* WCr2Ga (P4/mmm): r²SCAN W spin moment magnitude (with SOC) 0.70 μ_B, Cr spin moment magnitude (with SOC) 1.86 μ_B, total spin mag. moment incl. SO coupling 2.88 μB per formula unit
* LaErPdTe3 (P21/m, No. 11): HSE (remark: 4f levels left out) calculated E_g (direct) 0.25 eV